According to HISS+SOC, the AgLaSrSe$_{3}$ (100) surface (P2$_{1}$/m, #11) (7.6 Å film) has a surface electron affinity of 3.27 eV. According to r²SCAN+rVV10, the (001) surface of Ca5Se4S (Immm) (ending in half a plane of CaSe over CaSe, CaSe and CaS, from the bulk band edges) has a surface electron affinity of 2.59 eV. According to DFT-r2SCAN, a sheet of Mn2Ga2Se5 (remark: not the ground state) has an electron affinity of 4.07 eV. According to r²SCAN+rVV10, the InAuSe$_{2}$ (105) surface (I$\bar{4}$2m, #121) (top layer Se, then Au and In, from the bulk band edges) has a surface electron affinity of 4.15 eV. According to DFT-HSE06, the (001) surface of Ca2MnHfO6 (P21/c) (ending in 2 O over MnHf, from the bulk band edges) has a surface electron affinity of 3.53 eV. At the r²SCAN+U level, the MnGe$_{2}$F$_{6}$ (10$\bar{1}$) surface (P2$_{1}$/c, #14) (top layer F, then F and F, from the bulk band edges) shows a surface electron affinity of 2.15 eV. At the HISS level, the γ-manganese dioxide (001) surface (C2/m, #12) (19.6 Å film) (remark: not the ground state) shows a surface electron affinity of 6.93 eV. Experimentally, MnO2 (β, P42/mnm) has a surface electron affinity of 5.29 eV (pyrolytic, high vacuum after heat treatment). According to DFT-r2SCAN, the (210) surface of MgB$_{4}$O$_{7}$ (magnesium tetraborate) (Cmcm, #63) (top layer BO (out of B$_{3}$O$_{6}$), then BO, B$_{2}$O$_{5}$ (out of B$_{3}$O$_{6}$) and Mg, from the bulk band edges) has a surface electron affinity of -0.54 eV. At the DFT-HSE06 level, the Bi$_{2}$Sr$_{2}$Se$_{5}$ (0001) surface (P$\bar{3}$m1, #164) (top layer Se, then Bi, from the bulk band edges) shows a surface electron affinity of 4.90 eV. At the DFT-HSE06 level, the Sn$_{2}$CdBeAs$_{4}$ (110) surface (I$\bar{4}$2m, #121) (top layer half a plane of As, then 2 Sn, from the bulk band edges) shows a surface electron affinity of 4.22 eV. At the DFT-HSE06 level, the Zn$_{2}$CaAs$_{2}$ (10$\bar{1}$2) surface (P$\bar{3}$m1, #164) (top layer half a plane of Ca, then Zn, from the bulk band edges) shows a surface electron affinity of 2.27 eV. According to DFT-r2SCAN, the Cs$_{3}$HSe$_{2}$O$_{8}$ (101) surface (P2$_{1}$/m, #11) (top layer 2 O (out of SeO$_{2}$), then Cs, Se (out of SeO$_{2}$) and O, from the bulk band edges) has a surface electron affinity of 2.42 eV.